| Compound | Space group | System | Method | Remark | Result |
|---|---|---|---|---|---|
| Hf$_2$VIn | P4/mmm | - | PET-OMat-S (machine-learned potential) | - | bulk modulus 104 GPa |
| C$_{12}$H$_{22}$CoO$_6$ | P$\bar{1}$ | - | r2SCAN+rVV10 | - | formation energy per atom -0.41 eV per atom |
| La2Ir4Ge3Sb | P-4m2 | - | r2SCAN | - | mean Bader basin volume V$_{Bader}$ of La 20.5 Å3; mean Bader basin volume V$_{Bader}$ of Ir 22.5 Å3; mean Bader basin volume V$_{Bader}$ of Ge 15.1 Å3; mean Bader basin volume V$_{Bader}$ of Sb 18.4 Å3 |
| Li3Nb6O11 | P-3m1 | - | r2SCAN | the magnetic order is undecided | largest atomic magnetic moment 0.17 Bohr magnetons; net magnetization 0.15 T; abs((N_↑ − N_↓)/(N_↑ + N_↓)) at E$_F$ 95 %; ferromagnetic stabilization energy relative to the lowest competing magnetic order 0.0 meV per magnetic atom |
| Pt$_3$Ge | C2/m | - | r2SCAN | - | bare conduction-electron plasma energy E$_p$ 1.85 eV; minimum unscreened plasma energy over polarizations 1.63 eV; lowest plasmon excitation energy 23.79 eV; solar absorptivity of the opaque material 42 %; visible light transmittance of a 10 nm film 15 %; spectral width of the indefinite-permittivity range 0.00 eV |
| CaTi$_4$Ir$_5$ | P4/mmm | - | r2SCAN | - | resistivity–mean free path product along the worst axis 15.6 ×10⁻¹⁶ Ω m² |
| Mg2NF | I41/amd | - | r2SCAN | without LO-TO splitting | top zone-centre optical mode 582 cm-1 |
| Fm$\bar{3}$m ZrN(100) on top of I4/mmm Ba$_2$SnO$_4$(001) | - | - | r2SCAN+rVV10 | - | shortest interatomic distance across the interface 1.94 angstrom; interface dipole Δ 1.17 eV |
| VCo$_2$Pd | R$\bar{3}$m | - | r2SCAN | - | resistivity–mean free path product along the worst axis 21.4 ×10⁻¹⁶ Ω m²; current spin polarisation P -4 % |
| rhombohedral neodymium aluminate | - | n-type carriers | r2SCAN + SOC | - | S at carrier concentration 1e+18 cm⁻³ and T = 300 K -537 uV/K; S at carrier concentration 1e+19 cm⁻³ and T = 300 K -342 uV/K; S at carrier concentration 1e+20 cm⁻³ and T = 300 K -161 uV/K; S at carrier concentration 1e+21 cm⁻³ and T = 300 K -39 uV/K |
| Sr4HfTi3O12 | Cmmm | - | r2SCAN | - | c-axis hole effective mass 1.8 m_0; effective hole mass parallel to a 2.4 m_0; m$_h$* along b 2.5 m_0 |
| Hf5Co4Cu | P4/mmm | - | r2SCAN | metallic, and in good metals electrons carry most of the heat | ratio of bulk to shear moduli (K/G) 1.92; longitudinal sound velocity 4.50 km s⁻¹; v$_t$ 2.50 km s⁻¹; Debye-averaged speed of sound 2.78 km s⁻¹; Debye temperature (Θ$_D$) 328 K; amorphous limit of the lattice thermal conductivity 0.83 W/(m·K) |